DFT results

Calculations on Pb2CGe [P3m1] with r²SCAN yield a volume of the unit cell (4 atoms) of 100.1 Å³ and a volume per atom of 25.01 Å³.

Calculations on zinc-blende gallium phosphide [#216] with MACE-MPA-0 (machine-learned potential) yield a volume of the unit cell (8 atoms) of 167.1 Å³.

Calculations on rhombohedral AlSiTe$_3$ [#148] with r²SCAN yield a volume of the unit cell (hexagonal axes) of 912.3 Å³ and a number of formula units Z of 6.

Calculations on tetragonal manganese aluminum [#123] with rVV10 yield a volume of the unit cell of 25.61 Å³, a number of atoms in the cell of 2 and a volume per atom of 12.81 Å³.

Calculations on orthorhombic Sr$_3$Fe$_2$O$_5$ [#71] with r²SCAN yield a volume of the unit cell (Z = 2) of 289.0 Å³.

With r²SCAN, we obtain for tetragonal ordered Ta$_{0.5}$Nb$_{0.5}$Ni$_7$ [#123] a volume of the unit cell of 180.8 Å³, a number of atoms in the cell of 16 and a volume per atom of 11.30 Å³.

With HSE06+D3, we obtain for AgInTeSe [I212121] a volume of the unit cell of 472.3 Å³, a number of atoms in the cell of 16 and a volume per atom of 29.52 Å³.

Calculations on orthorhombic KCuTe [#63] with SevenNet-l3i5 (machine-learned potential) (remark: doubtful: it relaxed to a cell whose proportions differ from the given one's by over 8%) yield a volume of the unit cell (Z = 4) of 474.8 Å³ and a volume per atom of 39.57 Å³.

With PW91, we obtain for rhombohedral lithium manganese phosphate [#148] (remark: not the ground state) a volume of the unit cell (hexagonal axes) of 511.5 Å³, a number of formula units Z of 6 and a volume per atom of 12.18 Å³.

With r²SCAN+rVV10, we obtain for monoclinic AsP$_3$ [#6] a volume of the unit cell (Z = 1) of 84.52 Å³.

With PET-OMat-S (machine-learned potential), we obtain for MnNi2Al [P4/mmm] a volume of the unit cell of 48.53 Å³ and a number of formula units Z of 1.

With PBEsol, we obtain for Hf3Sb2 [R-3m] a volume of the unit cell (hexagonal axes) of 697.8 Å³ and a number of formula units Z of 6.